crystal & space group & method & remark & result \\
\hline
2H-tantalum(IV) telluride & - & r2SCAN+rVV10 & - & largest atomic moment 0.45 μB; magnetisation 0.00 T; size of the spin polarisation at Fermi level 0.0 %; lead of parallel spins over the best other order -12 meV per magnetic atom \\
MgMnO4H2 & C2/m & GGA-PBE & - & largest atomic moment 2.46 μB; magnetisation 0.00 T; lead of parallel spins over the best other order -10 meV per magnetic atom \\
PrSmThAl4 & Pmmn & r²SCAN & 4f moments left out & largest atomic moment 0.19 μB; magnetisation 0.07 T; size of the spin polarisation at Fermi level 37 %; lead of parallel spins over the best other order 22 meV per magnetic atom \\
BaLaSb (barium lanthanum antimonide) & I4/mmm & r2SCAN+rVV10 & the magnetic order is undecided & largest atomic moment 0.37 μB; magnetisation 0.08 T; size of the spin polarisation at Fermi level 38 %; lead of parallel spins over the best other order 1.2 meV per magnetic atom \\